DFT results

| Crystal | Symmetry | Functional | Result |
|---|---|---|---|
| LuScO3 | No. 167 | SCAN | unit-cell volume (hexagonal axes) 399.4 Å³; number of formula units Z 6 |
| Zn2STe | P3m1 | PW91 | cell volume V 98.56 Å³; number of formula units Z 1 |
| Sn3HfS7Se | No. 160 | MACE-MPA-0 (machine-learned potential) | unit-cell volume (hexagonal axes) 880.9 Å³; number of formula units Z 3 |
| Ga2Ru4ScHf5 | No. 139 | DFT (r2SCAN) | conventional cell volume 413.6 Å³; number of formula units Z 2; volume per atom 17.23 Å³ |
| Na5LiMn2(CO3)2(PO4)2 | Pm | r2SCAN+U | unit-cell volume 304.7 Å³; number of formula units Z 1 |
| LaMoO3 | R-3c | r2SCAN+U | cell volume V (hexagonal axes) 402.0 Å³; number of formula units Z 6 |
| Al3W3NbTa2Ti3 | No. 35 | PET-OMAD-S (machine-learned potential) | unit-cell volume (24 atoms) 388.0 Å³ |
| BiSnSbTe4 | No. 160 | rVV10 | unit-cell volume (hexagonal axes) 730.1 Å³; number of formula units Z 3 |
| HfSc2Se4 | No. 11 | r2SCAN+rVV10 | unit-cell volume (14 atoms) 309.3 Å³ |
| CoFeV6N8 | P3m1 | DFT (r2SCAN) | cell volume V (16 atoms) 134.7 Å³ |
| SnY2La4SiC2 | No. 139 | DFT (PBEsol) | volume of the conventional unit cell (20 atoms) 504.4 Å³; volume per atom 25.22 Å³ |
| rock-salt NaBr | Fm-3m | DFT (PBE) | unit cell volume 220.9 Å³; number of formula units Z 4; volume per atom 27.61 Å³ |
| SnMgP2 | No. 122 | DFT (PBEsol) | cell volume V (16 atoms) 396.6 Å³; volume per atom 24.79 Å³ |
| Al7Cu6Co | No. 10 | BEEF-vdW | conventional cell volume 184.7 Å³; number of formula units Z 1 |
| MgEu2Si2 | No. 127 | DFT (r2SCAN) | unit cell volume (Z = 2) 244.2 Å³; volume per atom 24.42 Å³ |
| Cu3Mo | No. 194 | BEEF-vdW | unit cell volume (8 atoms) 106.2 Å³ |